Computed values

When Ti6Nb3FeIr2 (space group Cmmm) is calculated with PET-OMat-S (machine-learned potential), the shear modulus (Hill average) is 49.30 GPa, the Young's modulus (Hill average) is 133.9 GPa, the Poisson's ratio (Hill average) is 0.358, the longitudinal speed of sound in a polycrystal is 5.052 km/s, the transverse speed of sound in a polycrystal is 2.378 km/s and the elastic Debye temperature is 316.4 K. We ran DFT (r2SCAN) on orthorhombic CuHfInS$_4$ (space group Imma) and found that its calculated least direct gap is 0.54 eV and its calculated band gap with spin-orbit coupling is 0.54 eV. When a Cl atom occupying an O lattice site (ClO) in monoclinic O$_8$P$_2$W (space group C2/m) (atomic position 4i: 0.01, 0, 0.76) is calculated with r²SCAN+rVV10 with HSE06 band edges (remark: further charges may be stable), the transition level above valence band (+1/0) is 2.52 eV and the transition level below conduction band (+1/0) is 1.07 eV. When an O monovacancy (VO) in triclinic CuO$_6$Y$_3$ (space group P-1) (atomic position 2i: 0.48, 0.74, 0.98) is calculated with hybrid DFT (HSE06) (remark: further charges may be stable), the transition level above valence band (+2/+1) is 0.99 eV and the transition level below conduction band (+2/+1) is 1.27 eV. When monoclinic BiCaF$_6$ (space group C2/m) is calculated with r²SCAN+rVV10, the log moment slope with log volume is 0.12 and the hydrostatic bulk modulus is 24.9 GPa. We ran hybrid DFT (HSE06) on trigonal Al$_2$EuO$_8$Si$_2$ (space group P-3) and found that its calculated band gap is 2.97 eV. We ran DFT (r2SCAN) on monoclinic CuZn$_2$ (space group C2/m) and found that its colour CIELAB (L*) is 76, its colour CIELAB (a*) is 12, its colour CIELAB (b*) is -9 and its colour CIELAB (C*) is 15. When molybdenum-silicon amorphous alloy (80 at.% Mo and 20 at.% Si) is calculated with DFT (r2SCAN) (remark: a learned potential made the glass; not converged), the thermopower at 300 K is 0.9 μV/K. We ran r²SCAN+rVV10 on C16H15N3O2S (space group P-1) and found that its nearest neighbours (H–N) is 1.03 Å, its nearest neighbours (C–H) is 1.08 Å, its nearest neighbours (C–N) is 1.29 Å, its nearest neighbours (C–C) is 1.38 Å and its nearest neighbours (O–S) is 1.44 Å. When a native La interstitial ($\mathrm{La_{i}}$) in t-LaO$_4$V (under the most favorable growth conditions for the defect) is calculated with r²SCAN with HSE06 band edges (remark: further charges may be stable), the formation energy with Fermi level in mid gap is 0.31 eV. When cubic F$_6$MnTi (space group Fm-3m) (-0.5% biaxial strain parallel to (111)) is calculated with DFT (PBEsol) (remark: doubtful), the mean electron mass is 2.51 electron masses. When rhombohedral AlGa$_2$GdNi$_4$ (space group R-3m) is calculated with hybrid DFT (HSE06), the volume is 14.5 Å³ per atom. When monoclinic CdCu$_2$GeSe$_2$Te$_2$ (space group C2) is calculated with LAK, the calculated band gap is 0.38 eV. We ran DFT (r2SCAN) on the 121Sb Mössbauer spectrum of monoclinic Co$_3$GeSb$_5$ (space group P2/m) and found that its mean isomer shift against InSb is -0.40 mm/s. When cubic LiPbSb (space group F-43m) is calculated with PET-MAD-S 1.6 (machine-learned potential) (remark: doubtful: the cell is unstable against strain in DFT), the elastic constant C11 is 29.16 GPa, the elastic constant C12 is 31.98 GPa and the elastic constant C44 is -3.84 GPa. When tetragonal AsNbSi (space group P4/nmm) (-1% biaxial strain parallel to (110)) is calculated with DFT (PBEsol), the electron-phonon coupling constant λ is 0.197 and the electrons' mean free path at 300 K is 12.97 nm.